Calculated properties

CsHgZnF₆ (space group Imma)
functional: DFT-r2SCAN
5d-projected local density of states at the Fermi level per eV per mercury atom: 0.59
3d-projected local density of states at the Fermi level per eV per zinc atom: 0.26
2p-projected local density of states at the Fermi level per eV per fluorine atom: 0.27

BaCaCuGeSi₂ (space group Fmmm)
functional: DFT-r2SCAN
5d-projected local density of states at the Fermi level per eV per barium atom: 0.26
3d-projected local density of states at the Fermi level per eV per calcium atom: 0.15
3d-projected local density of states at the Fermi level per eV per copper atom: 0.029
4s-projected local density of states at the Fermi level per eV per germanium atom: 0.009
4p-projected local density of states at the Fermi level per eV per germanium atom: 0.13
3p-projected local density of states at the Fermi level per eV per silicon atom: 0.15

BaCu₅AuP₂ (space group P4/mmm)
functional: DFT-r2SCAN
5d-projected local density of states at the Fermi level per eV per barium atom: 0.17
3d-projected local density of states at the Fermi level per eV per copper atom: 0.10
5d-projected local density of states at the Fermi level per eV per gold atom: 0.033
3p-projected local density of states at the Fermi level per eV per phosphorus atom: 0.31

Pd₃Bi₂Sb₂ (space group C2/m)
functional: DFT-r2SCAN
4d-projected local density of states at the Fermi level per eV per palladium atom: 0.24
6s-projected local density of states at the Fermi level per eV per bismuth atom: 0.053
6p-projected local density of states at the Fermi level per eV per bismuth atom: 0.46
5s-projected local density of states at the Fermi level per eV per antimony atom: 0.074
5p-projected local density of states at the Fermi level per eV per antimony atom: 0.47

CuInZrTeSe₂ (space group Cmcm)
functional: r2SCAN+rVV10
3d-projected local density of states at the Fermi level per eV per copper atom: 0.008
5s-projected local density of states at the Fermi level per eV per indium atom: 0.001
5p-projected local density of states at the Fermi level per eV per indium atom: 0.014
4d-projected local density of states at the Fermi level per eV per zirconium atom: 0.090
5s-projected local density of states at the Fermi level per eV per tellurium atom: 0.00
5p-projected local density of states at the Fermi level per eV per tellurium atom: 0.025

Sc₂AsS (space group R3̄m)
functional: DFT-r2SCAN
3d-projected local density of states at the Fermi level per eV per scandium atom: 0.64
4s-projected local density of states at the Fermi level per eV per arsenic atom: 0.003
4p-projected local density of states at the Fermi level per eV per arsenic atom: 0.074
3p-projected local density of states at the Fermi level per eV per sulfur atom: 0.057

BaLa3Ru (space group Amm2)
functional: DFT-r2SCAN
5d-projected local density of states at the Fermi level per eV per barium atom: 0.81
5d-projected local density of states at the Fermi level per eV per lanthanum atom: 0.74
4f-projected local density of states at the Fermi level per eV per lanthanum atom: 0.066
4d-projected local density of states at the Fermi level per eV per ruthenium atom: 0.15

TaRh4Pt2 (space group P1)
functional: DFT-r2SCAN
5d-projected local density of states at the Fermi level per eV per tantalum atom: 0.43
4d-projected local density of states at the Fermi level per eV per rhodium atom: 1.01
5d-projected local density of states at the Fermi level per eV per platinum atom: 0.55

Mg₂Zn₃Ga₈ (space group C2/m)
functional: DFT-r2SCAN
3d-projected local density of states at the Fermi level per eV per zinc atom: 0.010
4s-projected local density of states at the Fermi level per eV per gallium atom: 0.055
4p-projected local density of states at the Fermi level per eV per gallium atom: 0.27

Y₃Cu₃Al₈ (space group Immm)
functional: DFT-r2SCAN
4d-projected local density of states at the Fermi level per eV per yttrium atom: 0.83
3d-projected local density of states at the Fermi level per eV per copper atom: 0.11
3p-projected local density of states at the Fermi level per eV per aluminum atom: 0.21

CaLa₄Zn₅ (space group P4/mmm)
functional: DFT-r2SCAN
3d-projected local density of states at the Fermi level per eV per calcium atom: 0.48
5d-projected local density of states at the Fermi level per eV per lanthanum atom: 1.19
4f-projected local density of states at the Fermi level per eV per lanthanum atom: 0.13
3d-projected local density of states at the Fermi level per eV per zinc atom: 0.013

LaYGa (space group Pnma)
functional: DFT-r2SCAN
5d-projected local density of states at the Fermi level per eV per lanthanum atom: 0.44
4f-projected local density of states at the Fermi level per eV per lanthanum atom: 0.048
4d-projected local density of states at the Fermi level per eV per yttrium atom: 0.41
4s-projected local density of states at the Fermi level per eV per gallium atom: 0.011
4p-projected local density of states at the Fermi level per eV per gallium atom: 0.14